Simulation summary

Bi2Cs2Pd [Cmcm] / r2SCAN with spin–orbit coupling / valence-band spin splitting 0.00 meV / coefficient α of the SOC-induced valence-band spin splitting 0.00 eV Å / spin-splitting energy ΔE (CB) 0.00 meV / spin-splitting coefficient α for conduction electrons 0.00 eV Å
Br4Cl3Rb3Sn2 [Imm2] / r2SCAN with spin–orbit coupling / valence-band spin splitting 9 meV / coefficient α of the SOC-induced valence-band spin splitting 0.39 eV Å / spin-splitting energy ΔE (CB) 37 meV / spin-splitting coefficient α for conduction electrons 0.79 eV Å
AlCsP2S6Te [C2] / r2SCAN with spin–orbit coupling / valence-band spin splitting 89 meV / coefficient α of the SOC-induced valence-band spin splitting 0.35 eV Å / spin-splitting energy ΔE (CB) 18 meV
Ge2O8PaSc [I-4m2] / r2SCAN with spin–orbit coupling / valence-band spin splitting 0.00 meV / spin-splitting energy ΔE (CB) 37 meV
CaGa2Te4 [Cccm] / r2SCAN with spin–orbit coupling / valence-band spin splitting 0.00 meV / coefficient α of the SOC-induced valence-band spin splitting 0.00 eV Å / spin-splitting energy ΔE (CB) 0.00 meV / spin-splitting coefficient α for conduction electrons 0.00 eV Å
F3In [Pm-3m] / r2SCAN with spin–orbit coupling / valence-band spin splitting 0.00 meV / coefficient α of the SOC-induced valence-band spin splitting 0.00 eV Å / spin-splitting energy ΔE (CB) 0.00 meV / spin-splitting coefficient α for conduction electrons 0.00 eV Å
Ba2BiInO [P21/m] / r2SCAN with spin–orbit coupling / valence-band spin splitting 0.00 meV / coefficient α of the SOC-induced valence-band spin splitting 0.00 eV Å / spin-splitting energy ΔE (CB) 0.00 meV / spin-splitting coefficient α for conduction electrons 0.00 eV Å
C4H8AgNO3S2 [P21/c] / r2SCAN with spin–orbit coupling / valence-band spin splitting 0.00 meV / coefficient α of the SOC-induced valence-band spin splitting 0.00 eV Å / spin-splitting energy ΔE (CB) 0.00 meV / spin-splitting coefficient α for conduction electrons 0.00 eV Å
Br7Hg2Rb3 [Cmmm] / r2SCAN with spin–orbit coupling / valence-band spin splitting 0.00 meV / coefficient α of the SOC-induced valence-band spin splitting 0.00 eV Å / spin-splitting energy ΔE (CB) 0.00 meV / spin-splitting coefficient α for conduction electrons 0.00 eV Å
AtLi7N2 [R3m] / r2SCAN with spin–orbit coupling / valence-band spin splitting 0.00 meV / spin-splitting energy ΔE (CB) 0.00 meV
NaTlBe2F6 [C2/c] / r2SCAN with spin–orbit coupling / valence-band spin splitting 0.00 meV / coefficient α of the SOC-induced valence-band spin splitting 0.00 eV Å / spin-splitting energy ΔE (CB) 0.00 meV / spin-splitting coefficient α for conduction electrons 0.00 eV Å
ordered Hg0.5Cd0.5O [R-3m] / r2SCAN with spin–orbit coupling / valence-band spin splitting 0.00 meV / coefficient α of the SOC-induced valence-band spin splitting 0.00 eV Å / spin-splitting energy ΔE (CB) 0.00 meV / spin-splitting coefficient α for conduction electrons 0.00 eV Å
H-type La2Si2O7 [P-1] / r2SCAN with spin–orbit coupling / valence-band spin splitting 0.00 meV / coefficient α of the SOC-induced valence-band spin splitting 0.00 eV Å / spin-splitting energy ΔE (CB) 0.00 meV / spin-splitting coefficient α for conduction electrons 0.00 eV Å
Ba2CaMoO6 [C2/m] / r2SCAN with spin–orbit coupling / valence-band spin splitting 0.00 meV / coefficient α of the SOC-induced valence-band spin splitting 0.00 eV Å / spin-splitting energy ΔE (CB) 0.00 meV / spin-splitting coefficient α for conduction electrons 0.00 eV Å
C12H18F4O6 [P21212] / r2SCAN with spin–orbit coupling / valence-band spin splitting 1 meV / spin-splitting energy ΔE (CB) 0.00 meV
Bi2La2O12Ti3 [Fmm2] / r2SCAN with spin–orbit coupling / valence-band spin splitting 6 meV / coefficient α of the SOC-induced valence-band spin splitting 0.06 eV Å / spin-splitting energy ΔE (CB) 0.00 meV
CsBiS2 [R-3m] / r2SCAN with spin–orbit coupling / valence-band spin splitting 0.00 meV / coefficient α of the SOC-induced valence-band spin splitting 0.00 eV Å / spin-splitting energy ΔE (CB) 0.00 meV / spin-splitting coefficient α for conduction electrons 0.00 eV Å
Bi2SnS4 [C2/m] / r2SCAN with spin–orbit coupling / valence-band spin splitting 0.00 meV / coefficient α of the SOC-induced valence-band spin splitting 0.00 eV Å / spin-splitting energy ΔE (CB) 0.00 meV / spin-splitting coefficient α for conduction electrons 0.00 eV Å
Ba2Ga2O5 [Imma] / r2SCAN with spin–orbit coupling / valence-band spin splitting 0.00 meV / coefficient α of the SOC-induced valence-band spin splitting 0.00 eV Å / spin-splitting energy ΔE (CB) 0.00 meV / spin-splitting coefficient α for conduction electrons 0.00 eV Å
Cs4AgBr3 [Cmmm] / r2SCAN with spin–orbit coupling / valence-band spin splitting 0.00 meV / coefficient α of the SOC-induced valence-band spin splitting 0.00 eV Å / spin-splitting energy ΔE (CB) 0.00 meV / spin-splitting coefficient α for conduction electrons 0.00 eV Å
CaAlAtO6 [P-31c] / r2SCAN with spin–orbit coupling / valence-band spin splitting 0.00 meV / coefficient α of the SOC-induced valence-band spin splitting 0.00 eV Å / spin-splitting energy ΔE (CB) 0.00 meV / spin-splitting coefficient α for conduction electrons 0.00 eV Å
Li2ThSnSe4 [P2/m] / r2SCAN with spin–orbit coupling / valence-band spin splitting 0.00 meV / coefficient α of the SOC-induced valence-band spin splitting 0.00 eV Å / spin-splitting energy ΔE (CB) 0.00 meV / spin-splitting coefficient α for conduction electrons 0.00 eV Å
Sr2InO3Br [P4/nmm] / r2SCAN with spin–orbit coupling / valence-band spin splitting 0.00 meV / coefficient α of the SOC-induced valence-band spin splitting 0.00 eV Å / spin-splitting energy ΔE (CB) 0.00 meV / spin-splitting coefficient α for conduction electrons 0.00 eV Å
PBr3 [Pnma] / r2SCAN with spin–orbit coupling / valence-band spin splitting 0.00 meV / coefficient α of the SOC-induced valence-band spin splitting 0.00 eV Å / spin-splitting energy ΔE (CB) 0.00 meV / spin-splitting coefficient α for conduction electrons 0.00 eV Å
O6PaTlW [Imma] / r2SCAN with spin–orbit coupling / valence-band spin splitting 0.00 meV / coefficient α of the SOC-induced valence-band spin splitting 0.00 eV Å / spin-splitting energy ΔE (CB) 0.00 meV / spin-splitting coefficient α for conduction electrons 0.00 eV Å
Rb2S3Zr [Cmcm] / r2SCAN with spin–orbit coupling / valence-band spin splitting 0.00 meV / coefficient α of the SOC-induced valence-band spin splitting 0.00 eV Å / spin-splitting energy ΔE (CB) 0.00 meV / spin-splitting coefficient α for conduction electrons 0.00 eV Å
CuLaO8S2 [P-3m1] / r2SCAN with spin–orbit coupling / valence-band spin splitting 0.00 meV / coefficient α of the SOC-induced valence-band spin splitting 0.00 eV Å / spin-splitting energy ΔE (CB) 0.00 meV / spin-splitting coefficient α for conduction electrons 0.00 eV Å
AgPtF5 [C2/c] / r2SCAN with spin–orbit coupling / valence-band spin splitting 0.00 meV / coefficient α of the SOC-induced valence-band spin splitting 0.00 eV Å / spin-splitting energy ΔE (CB) 0.00 meV / spin-splitting coefficient α for conduction electrons 0.00 eV Å
Ga3Na3O12Te2 garnet / r2SCAN with spin–orbit coupling / valence-band spin splitting 0.00 meV / coefficient α of the SOC-induced valence-band spin splitting 0.00 eV Å / spin-splitting energy ΔE (CB) 0.00 meV / spin-splitting coefficient α for conduction electrons 0.00 eV Å
C11H14ClNO3S [P-1] / r2SCAN with spin–orbit coupling / valence-band spin splitting 0.00 meV / coefficient α of the SOC-induced valence-band spin splitting 0.00 eV Å / spin-splitting energy ΔE (CB) 0.00 meV / spin-splitting coefficient α for conduction electrons 0.00 eV Å
Rb2MgBr4 [P21/m] / r2SCAN with spin–orbit coupling / valence-band spin splitting 0.00 meV / coefficient α of the SOC-induced valence-band spin splitting 0.00 eV Å / spin-splitting energy ΔE (CB) 0.00 meV / spin-splitting coefficient α for conduction electrons 0.00 eV Å
C5H17N2NaO11P2 [P-1] / r2SCAN with spin–orbit coupling / valence-band spin splitting 0.00 meV / coefficient α of the SOC-induced valence-band spin splitting 0.00 eV Å / spin-splitting energy ΔE (CB) 0.00 meV / spin-splitting coefficient α for conduction electrons 0.00 eV Å